First-principles data

Within HSE06, FePO (space group P21/c) is found to have a cell volume V of 131.1 Å³ and a number of atoms in the cell of 12.
K2RhH2F8 (space group P21/c) was studied in r²SCAN, where its cell volume V (26 atoms) equals 363.2 Å³.